Computed values

| Crystal | Symmetry | System | Theory | Remark | Result |
|---|---|---|---|---|---|
| YSi | Pnma, orthorhombic | (001) surface, outermost layer YSi, subsurface YSi | DFT-r2SCAN | - | WF 3.2 eV |
| anatase TiO2 | - | Mg–Y complex (Mg_Ti–Y_Ti) | DFT-HSE06 | the host may rearrange around Mg_Ti–Y_Ti(0) | spin magnetic moment in the 0 charge state 1 Bohr magnetons |
| AuPd5As | P4/mmm, tetragonal | - | SevenNet-0 (machine-learned potential) | - | min. optical phonon freq. at Γ (imag. as negative) 70.63 cm⁻¹ |
| LaTiSi | P4/nmm | - | DFT-r2SCAN | - | principal component of the electric field gradient at the lanthanum site 2.87 ×10²¹ V/m²; η_Q(La) 0.36; size of the La NMR quadrupolar coupling C_Q 14.3 MHz; frequency of the uppermost La NQR line 3.03 MHz; principal component of the electric field gradient at the titanium site -0.46 ×10²¹ V/m²; η_Q(Ti) 0.94 |
| HgBeS2 | Pna21 | La on Hg's site, in the growth that favours it most | r2SCAN with HSE06 band edges | further charges may be stable | formation energy for E_F in the middle of the band gap 1.30 eV |
| Sc2Mg5Zr | I4/mmm, tetragonal | - | DFT-r2SCAN | - | magnetic moment at the Sc site 0.33 Bohr magnetons; magnetic moment at the Zr site -0.08 Bohr magnetons |
| Th3As4 | I-43d, cubic | temperature: 600, bands: hse06, carriers: electrons, doping: 19 | strained cells' levels (r2SCAN, without spin-orbit coupling) | - | CBM deformation potential E_def 3.5 eV |
| CaCu2F8 | I422 | - | DFT-r2SCAN | - | principal component of the electric field gradient at the calcium site 0.35 ×10²¹ V/m²; η_Q(Ca) 0.02; size of the Ca NMR quadrupolar coupling C_Q 0.344 MHz; frequency of the uppermost Ca NQR line 0.074 MHz; principal component of the electric field gradient at the copper site -24.2 ×10²¹ V/m²; η_Q(Cu) 0.03 |
| Rh4Zn | I4/m | - | DFT-r2SCAN | - | imaginary part of the interband dielectric function at 0.5 eV 185; imaginary part of the interband dielectric function at 0.75 eV 113; imaginary part of the interband dielectric function at 1 eV 101; imaginary part of the interband dielectric function at 1.25 eV 87; imaginary part of the interband dielectric function at 1.5 eV 66; imaginary part of the interband dielectric function at 2 eV 36 |
| NaNiUSe3 | Cmcm, orthorhombic | - | DFT-r2SCAN | - | average Bader charge of Na 0.88 e; average Bader charge of Ni 0.27 e; average Bader charge of U 1.89 e; average Bader charge of Se -1.01 e |
| BaO | P6_3/mmc, hexagonal | (11-20) surface, outermost layer BaO, subsurface BaO | r2SCAN+rVV10 | - | unoccupied surface-state depth (E_c − E_ss) 0.42 eV; direction-averaged surface stress (tensile positive) 0.9 N/m |
| CaLa2CoO6 | P2_1/c, monoclinic | - | r2SCAN+U | - | rigidity modulus 61 GPa; elastic modulus (E) 160 GPa |
| MnInF4 | P-1, triclinic | - | r2SCAN+U | - | number of electrons in occupied 2p states per F atom 5.6; occupied F 2p band center relative to the valence band maximum -4.73 eV |
| PbSn3Ge2Te6 | P3m1, trigonal | - | DFT-HSE06 | - | calculated VBM–CBM gap 0.6 eV |
| Y2CoGe | Amm2 | - | DFT-HSE06 | - | min. optical phonon freq. at Γ (imag. as negative) 111.2 cm⁻¹ |
| Cu2MgSiTe4 | I-42m | Cu vacancy, in the growth that favours it most | r2SCAN+rVV10 with HSE06 band edges | - | formation energy for E_F in the middle of the band gap -0.12 eV |